Computed values

Q: What does r²SCAN give for MnRhAs2 (P-3m1)?
A: The abs. cross section per particle volume (small sphere in water, 400–700 nm) is 17 μm²/μm³ and the abs. cross section per particle volume (small sphere in water, 700–1350 nm) is 6.2 μm²/μm³.

Task: estimate the r²SCAN result for Y₅Co₂Si (Fmmm).
Answer: D(E) averaged from about 0.4 eV below to about 0.4 eV above EF 0.912 states/eV per atom

Q: What does r²SCAN give for SrMn₂As₂ (I4/mmm)?
A: The mean Bader charge on strontium atoms is 1.49 e, the mean Bader charge on manganese atoms is 0.74 e and the mean Bader charge on arsenic atoms is -1.49 e.

Task: estimate the r²SCAN result for La₂CoAl₄Ge₂ (I4/mmm).
Answer: abs. cross section per particle volume (small sphere in water, 400–700 nm) 11 μm²/μm³ and abs. cross section per particle volume (small sphere in water, 700–1350 nm) 4.9 μm²/μm³

Task: estimate the r²SCAN result for BaTaH₇ (P2₁).
Answer: mean Bader charge on barium atoms 1.53 e, mean Bader charge on tantalum atoms 2.03 e and mean Bader charge on hydrogen atoms -0.51 e

Q: What does HSE give for a Mg interstitial in ordered Mg₀.₇₅Zn₀.₂₅O (P4/mmm) (remark: further charges may be stable)?
A: The trap level Et − Ev (2+/1+) is 3.75 eV and the trap depth Ec − Et (2+/1+) is 0.77 eV.

Q: What does HSE06 + SOC give for electron carriers in Ba₂Cu₂O₃ (C2/m)?
A: The absolute Seebeck coefficient S(T = 900 K) at doping level N = 1e+18 cm⁻³ is -796 μV K⁻¹, the absolute Seebeck coefficient S(T = 900 K) at doping level N = 1e+19 cm⁻³ is -598 μV K⁻¹, the absolute Seebeck coefficient S(T = 900 K) at doping level N = 1e+20 cm⁻³ is -400 μV K⁻¹ and the absolute Seebeck coefficient S(T = 900 K) at doping level N = 1e+21 cm⁻³ is -205 μV K⁻¹.

Task: estimate the r²SCAN result for La3Mg7Pt4 (C2/m).
Answer: reflectance dip wavelength 410 nm and reflectance R(λ_dip) 43 %

Q: What does r²SCAN give for LaCr2Al20 (Fd-3m) (remark: metallic, and in good metals electrons carry most of the heat)?
A: The K/μ is 1.46, the longitudinal elastic wave velocity (vl) is 7.08 km s⁻¹, the shear wave velocity is 4.23 km s⁻¹, the mean sound speed is 4.68 km s⁻¹, the characteristic Debye temperature Θ is 549 K and the κ_min is 1.3 W/(m K).

Task: estimate the r²SCAN result for YZr₂Zn₆ (P6/mmm).
Answer: Vzz(Zn) 6.07 ×10²¹ V/m², zinc electric field gradient (EFG) asymmetry parameter 0.13, abs(CQ) for Zn 17.9 MHz and highest Zn NQR frequency 5.36 MHz

Q: What does r2SCAN+rVV10 and r2SCAN give for vacancy-ordered double perovskite Rb₂SnBr₆ (Fm-3m)?
A: The ν of the strongest IR band is 218 cm^-1, the intensity of the strongest infrared line is 482 km/mol, the summed IR intensity ΣI_IR is 687 km/mol and the ωLO,max is 237 cm^-1.

Q: What does r²SCAN give for LiNbO₂ (R3m) (T/K = 600)?
A: The heat-carrier mean free path (median) is 11 nm, the median speed of heat-carrying phonons is 5.0 km s⁻¹ and the median lifetime of the phonons responsible for heat conduction is 2.0 ps.